DFT results

## HfMnRhIr (P-42m)
PET-OMat-S (machine-learned potential) results
volume of the conventional unit cell: 253.0 Å³
number of formula units Z: 4

## SmNiBi2 (I4/mmm)
DFT-r2SCAN results
conventional cell volume (Z = 4): 397.4 Å³

## In5N2P2As (R3m)
AM05 results
cell volume V (hexagonal axes, 30 atoms): 666.1 Å³
volume per atom: 22.20 Å³

## silver aluminate (I-42d)
SCAN+rVV10 results
unit cell volume (16 atoms): 200.1 Å³

## Ti5In (P-62m)
DFT-HSE06 results
cell volume V (Z = 1): 106.3 Å³
volume per atom: 17.71 Å³

## Ba3Be3As2PH3 (R3)
DFT-HSE06 results
volume of the unit cell (hexagonal axes, Z = 3): 644.0 Å³
volume per atom: 17.89 Å³

## AgNi7 (P4/mmm)
DFT-PBEsol results
unit cell volume (8 atoms): 89.52 Å³

## Ba2Pt3AgSi4 (P-4m2)
DFT-r2SCAN results
cell volume: 200.1 Å³
number of atoms in the cell: 10
volume per atom: 20.01 Å³

## Sc4AgNi2Zn (R-3m)
DFT-PBEsol results
unit cell volume (hexagonal axes, 24 atoms): 406.7 Å³
volume per atom: 16.95 Å³

## PdMgSn (F-43m)
HSE03 results
cell volume V (12 atoms): 251.1 Å³

## W3Ru2 (R-3m)
DFT-PBEsol results
volume of the unit cell (hexagonal axes): 224.8 Å³
number of atoms in the cell: 15

## spinel zinc gallate (Fd-3m)
HSEsol results
cell volume V: 564.5 Å³
number of formula units Z: 8

## Be2PoTe (I-42d)
HSE06+D3 results
volume of the conventional unit cell (16 atoms): 357.8 Å³

## TiMoSeS (P3m1)
PET-OMAD-S (machine-learned potential) results
unit cell volume: 60.00 Å³
number of formula units Z: 1
volume per atom: 15.00 Å³

## InGa4As5 (I-4)
DFT-PBEsol results
conventional cell volume: 478.9 Å³
number of formula units Z: 2

## BiSb3S6 (Pmc21)
r2SCAN+rVV10 results
volume of the conventional unit cell (Z = 2): 494.4 Å³
volume per atom: 24.72 Å³